Simulation summary

GeCuPF in P4/mmm, No. 123 was studied in PBEsol, where its unit cell volume (Z = 1) equals 58.06 Å³ and its volume per atom equals 14.52 Å³.